Simulation summary

r²SCAN gives Cd2GeSiAs4 (space group I-4) an aa component of the lattice thermal conductivity tensor at room temperature (BTE with r2SCAN force constants) of 7.21 W/m-K, a κph(300 K) parallel to b from the Peierls–Boltzmann equation at the r²SCAN level of 7.21 W/m-K, a lattice contribution to the c-axis thermal conductivity at room temperature from Boltzmann transport theory at the r2SCAN level of 6.66 W/m-K, a phonon MFP at 50% of cumulative κL at room temperature from the Boltzmann transport equation with r2SCAN of 247.0 nm, a κL (avg., isotopically pure, 300 K, r2SCAN-BTE) of 7.12 W/m-K and a proportion of heat-carrying phonon scattering due to four-phonon interactions in an r2SCAN BTE calculation at room temperature of 13.0 %.

r2SCAN with HSE06 band edges predicts that Cl replacing O in InTaP2O12S (space group Cc) (4a site at x = 0.44, y = 0.45, z = 0.36, growth conditions giving the lowest defect formation energy) has a formation energy E_f of the defect with charge +1 for a Fermi level at the top of the valence band of -1.20 eV, a formation energy E_f of the defect with charge 0 for a Fermi level at the top of the valence band of 2.54 eV and a formation energy E_f of the defect with charge -1 for a Fermi level at the top of the valence band of 6.67 eV.